Simulation summary

With r2SCAN shifted to the HSE06 gap+SOC, we obtain for Pb3(IO3)2Cl4 (C2/c, #15) a lowest photon energy with direct absorption coefficient α_dir ≥ 1 μm⁻¹ of 4.13 eV, a computed energy difference ΔE (absorption onset minus band gap) of 0.06 eV, a lowest photon energy with direct absorption coefficient α_dir ≥ 10 μm⁻¹ of 4.28 eV, an α_dir(589 nm) of 0.00 per μm and an ideal solar cell efficiency η (thickness L = 0.5 μm, direct absorption) of 0.0 %.
Calculations on C6H8ClNO (P21/c) with r2SCAN+rVV10 shifted to the HSE06 gap yield a lowest photon energy with direct absorption coefficient α_dir ≥ 1 μm⁻¹ of 4.35 eV, a computed energy difference ΔE (absorption onset minus band gap) of 0.00 eV, a lowest photon energy with direct absorption coefficient α_dir ≥ 10 μm⁻¹ of 4.66 eV, an α_dir(589 nm) of 0.00 per μm and an ideal solar cell efficiency η (thickness L = 0.5 μm, direct absorption) of 0.0 %.
Calculations on Mn2Cl3F (C2/m, #12) with r2SCAN+U+rVV10 shifted to the HSE06 gap yield a lowest photon energy with direct absorption coefficient α_dir ≥ 1 μm⁻¹ of 5.45 eV, a computed energy difference ΔE (absorption onset minus band gap) of 0.51 eV, a lowest photon energy with direct absorption coefficient α_dir ≥ 10 μm⁻¹ of 6.48 eV, an α_dir(589 nm) of 0.00 per μm and an ideal solar cell efficiency η (thickness L = 0.5 μm, direct absorption) of 0.0 %.
Calculations on AgAl2O2(AsO4) (C2/c, #15) with r2SCAN shifted to the HSE06 gap yield a lowest photon energy with direct absorption coefficient α_dir ≥ 1 μm⁻¹ of 4.65 eV, a computed energy difference ΔE (absorption onset minus band gap) of 0.67 eV, a lowest photon energy with direct absorption coefficient α_dir ≥ 10 μm⁻¹ of 6.33 eV, an α_dir(589 nm) of 0.00 per μm and an ideal solar cell efficiency η (thickness L = 0.5 μm, direct absorption) of 0.0 %.
With r2SCAN shifted to the HSE06 gap, we obtain for AgSiF6 (P-1, #2) a lowest photon energy with direct absorption coefficient α_dir ≥ 1 μm⁻¹ of 3.02 eV, a computed energy difference ΔE (absorption onset minus band gap) of 0.16 eV, a lowest photon energy with direct absorption coefficient α_dir ≥ 10 μm⁻¹ of 3.97 eV, an α_dir(589 nm) of 0.00 per μm and an ideal solar cell efficiency η (thickness L = 0.5 μm, direct absorption) of 2.2 %.
Calculations on La2WO6 (P2/c, #13) with r2SCAN shifted to the HSE06 gap yield a lowest photon energy with direct absorption coefficient α_dir ≥ 1 μm⁻¹ of 4.81 eV, a computed energy difference ΔE (absorption onset minus band gap) of 0.09 eV, a lowest photon energy with direct absorption coefficient α_dir ≥ 10 μm⁻¹ of 5.01 eV, an α_dir(589 nm) of 0.00 per μm and an ideal solar cell efficiency η (thickness L = 0.5 μm, direct absorption) of 0.0 %.
With r2SCAN shifted to the HSE06 gap, we obtain for CaCTeO5 (Pbca, #61) a lowest photon energy with direct absorption coefficient α_dir ≥ 1 μm⁻¹ of 5.54 eV, a computed energy difference ΔE (absorption onset minus band gap) of 0.06 eV, a lowest photon energy with direct absorption coefficient α_dir ≥ 10 μm⁻¹ of 5.85 eV, an α_dir(589 nm) of 0.00 per μm and an ideal solar cell efficiency η (thickness L = 0.5 μm, direct absorption) of 0.0 %.
With r2SCAN shifted to the HSE06 gap, we obtain for CaMg2NpO6 (R3, #146) a lowest photon energy with direct absorption coefficient α_dir ≥ 1 μm⁻¹ of 4.18 eV, a computed energy difference ΔE (absorption onset minus band gap) of 0.07 eV, a lowest photon energy with direct absorption coefficient α_dir ≥ 10 μm⁻¹ of 5.07 eV, an α_dir(589 nm) of 0.00 per μm and an ideal solar cell efficiency η (thickness L = 0.5 μm, direct absorption) of 0.0 %.